Calculated properties

CaPt(CN)₂ (P2₁/m) | DFT (r2SCAN) | unit-cell volume: 206.9 Å³ | number of formula units Z: 2 | volume per atom: 17.24 Å³